CdHgZr2S6 (R32); PET-MAD-S 1.6 (machine-learned potential); E_form -1.22 eV atom⁻¹